[DFT-PBEsol] TiHfCSi (R3m): unit-cell volume (hexagonal axes, Z = 3) = 168.3 Å³
[DFT-r2SCAN] WNi6Zn (P4/mmm): unit-cell volume = 90.16 Å³, number of formula units Z = 1
[DFT (LDA)] CrSeS (P3m1): unit cell volume (Z = 1) = 50.73 Å³, volume per atom = 16.91 Å³
[DFT-HSE06] AuSn2Sb (R-3m): cell volume V (hexagonal axes) = 309.3 Å³, number of atoms in the cell = 12
[AM05] ordered Sn0.25Si0.75 (P3m1): volume of the conventional unit cell = 93.71 Å³, number of atoms in the cell = 4, volume per atom = 23.43 Å³
[SCAN] B2 PdCu (Pm-3m): cell volume V = 26.06 Å³, number of formula units Z = 1, volume per atom = 13.03 Å³
[DFT-r2SCAN] purple plague (AuAl2) (Fm-3m): unit cell volume = 216.6 Å³, number of formula units Z = 4
[DFT-HSE06] LaIrO3 (Pnma): cell volume = 251.4 Å³, number of formula units Z = 4
[N12] Zr4FeNiBi2 (Pm): volume of the unit cell (8 atoms) = 162.3 Å³
[r2SCAN+rVV10] C16H8I2N2O2 (P21/c): unit cell volume = 703.2 Å³, number of formula units Z = 2
[vdW-DF-C09] TiWO5 (Amm2): conventional cell volume (Z = 2) = 180.9 Å³, volume per atom = 12.92 Å³
[MACE-MPA-0 (machine-learned potential)] RuCoNiSi6 (P3m1): volume of the conventional unit cell (9 atoms) = 124.4 Å³
[PW91] TiO2 (P42/nmc): unit cell volume = 60.81 Å³, number of formula units Z = 2, volume per atom = 10.13 Å³
[r2SCAN+rVV10] UO2Cl (Pmma): unit cell volume (8 atoms) = 165.4 Å³
[PET-OMAD-S+D3(BJ) (machine-learned potential)] HgGa2S4 (P-42m): volume of the unit cell (7 atoms) = 149.2 Å³, volume per atom = 21.32 Å³
[AM05] CdBe3Te4 (R3m): cell volume V (hexagonal axes, Z = 3) = 601.1 Å³
[DFT-PBE] ordered MgS0.25Se0.5Te0.25 (Pm): unit cell volume (8 atoms) = 220.3 Å³
[DFT-r2SCAN] ScMg2Pt2 (Pmmn): volume of the unit cell = 191.9 Å³, number of formula units Z = 2
[optPBE-vdW] NbCd3 (Pm-3m): cell volume V = 80.61 Å³, number of formula units Z = 1
[DFT-r2SCAN] Co3Rh8Ga5 (Pm-3m): unit cell volume = 211.7 Å³, number of atoms in the cell = 16
[MS1] NaBr (P42/mnm): unit cell volume = 287.6 Å³, number of atoms in the cell = 8
[DFT-r2SCAN] BaPtO3 (P63/mmc): unit cell volume (30 atoms) = 421.5 Å³
[DFT (LDA)] ZrOs2Sn (Fm-3m): cell volume (16 atoms) = 264.6 Å³
[HSE12] Co2NiPt2 (R3m): unit cell volume (hexagonal axes, 15 atoms) = 205.0 Å³